Calculated properties

r²SCAN predicts that La2Ir2Si2B (space group C2/m) has an interband ε2 at 3 eV of 11 and an interband ε2 at 5 eV of 9.9.

r²SCAN gives hexagonal TmIr₃B₂ (space group P6/mmm) an interband ε2 at 3 eV of 18 and an interband ε2 at 5 eV of 9.4.

r²SCAN predicts that tetragonal BaCoZnGa₂ (space group P4/mmm) has an interband ε2 at 0.5 eV of 12, an interband ε2 at 0.75 eV of 9.8, an interband ε2 at 1 eV of 9.6, an interband ε2 at 1.25 eV of 14, an interband ε2 at 1.5 eV of 17 and an interband ε2 at 2 eV of 25.

r²SCAN predicts that orthorhombic CaAg₅Ga₇ (space group Imm2) has an interband ε2 at 0.5 eV of 136, an interband ε2 at 0.75 eV of 103, an interband ε2 at 1 eV of 70, an interband ε2 at 1.25 eV of 48, an interband ε2 at 1.5 eV of 41 and an interband ε2 at 2 eV of 24.

r²SCAN predicts that tetragonal Sr₂Rh₄GaGe₃ (space group P-4m2) has an interband ε2 at 0.5 eV of 80, an interband ε2 at 0.75 eV of 56, an interband ε2 at 1 eV of 37, an interband ε2 at 1.25 eV of 27, an interband ε2 at 1.5 eV of 23 and an interband ε2 at 2 eV of 13.

r²SCAN gives trigonal PtCu₂Zn₃ (space group P-3m1) an interband ε2 at 3 eV of 6.8 and an interband ε2 at 5 eV of 6.2.

r²SCAN gives La2Pt4AgAl3 (space group P-4m2) an interband ε2 at 3 eV of 11 and an interband ε2 at 5 eV of 7.4.

r²SCAN predicts that tetragonal HfTi₂GaC (space group P4/mmm) has an interband ε2 at 3 eV of 19 and an interband ε2 at 5 eV of 9.8.

r²SCAN predicts that orthorhombic VMo₅ (space group Cmmm) has an interband ε2 at 0.5 eV of 27, an interband ε2 at 0.75 eV of 21, an interband ε2 at 1 eV of 31, an interband ε2 at 1.25 eV of 35, an interband ε2 at 1.5 eV of 35 and an interband ε2 at 2 eV of 28.

r²SCAN gives tetragonal Mg₂IrAg (space group P4/mmm) an interband ε2 at 3 eV of 13 and an interband ε2 at 5 eV of 3.8.

r²SCAN gives orthorhombic YIn (space group Pnma) an interband ε2 at 0.5 eV of 47, an interband ε2 at 0.75 eV of 31, an interband ε2 at 1 eV of 32, an interband ε2 at 1.25 eV of 29, an interband ε2 at 1.5 eV of 27 and an interband ε2 at 2 eV of 20.

r²SCAN predicts that trigonal Rh₂Ir₂Cu (space group P-3m1) has an interband ε2 at 0.5 eV of 149, an interband ε2 at 0.75 eV of 110, an interband ε2 at 1 eV of 87, an interband ε2 at 1.25 eV of 63, an interband ε2 at 1.5 eV of 41 and an interband ε2 at 2 eV of 28.